Calculated properties

[rVV10] NbS₂ (space group Pa3̄): cell volume V (12 atoms) = 232.3 Å³, volume per atom = 19.36 Å³
[r2SCAN+rVV10] CeCdP₂O₈ (space group I4̄m2): conventional cell volume (24 atoms) = 290.9 Å³
[revPBE+D3(BJ)] BiCa₄SbO (space group I4mm): conventional cell volume (Z = 2) = 354.7 Å³
[MACE-MPA-0 (machine-learned potential)] weberite-type NbLa₃O₇ (space group Pnma): volume of the conventional unit cell = 680.5 Å³, number of atoms in the cell = 44
[RPBE] AlGaAs2 (space group P3m1): unit cell volume = 96.92 Å³, number of formula units Z = 1
[r2SCAN+U+rVV10] CrKPO₄ (space group Fdd2): cell volume (56 atoms) = 697.2 Å³
[PBE+D3(BJ)] InAlK₂Te₄ (space group I4̄2m): cell volume = 517.9 Å³, number of formula units Z = 2, volume per atom = 32.37 Å³
[r2SCAN] Ga₄InN₄Sb (space group Cm): cell volume (20 atoms) = 294.5 Å³
[PBEsol] ordered Al₂.₅In₀.₅NAs₂ (space group P3m1): volume of the conventional unit cell (12 atoms) = 229.9 Å³
[r2SCAN] ordered MgSe₀.₂₅Te₀.₇₅ (space group Pm): conventional cell volume (8 atoms) = 254.2 Å³
[r2SCAN] TiAs₄O₁₂ (space group Pbcn): cell volume V = 1081 Å³, number of formula units Z = 4
[PET-OMat-S (machine-learned potential)] Ni₂CaO₄ (space group I4₁/a): unit cell volume = 327.9 Å³, number of atoms in the cell = 28
[revPBE] Nb2C (space group Pnma): cell volume = 171.2 Å³, number of atoms in the cell = 12, volume per atom = 14.27 Å³
[PBEsol] AlHf₂SiGe (space group Cm): cell volume (10 atoms) = 169.0 Å³
[r2SCAN] ScMnCsTe₃ (space group Cmcm): unit cell volume = 842.2 Å³, number of atoms in the cell = 24
[MACE-MPA-0 (machine-learned potential)] Ga3Al2P3As2 (space group R3m): unit-cell volume (hexagonal axes, 30 atoms) = 656.9 Å³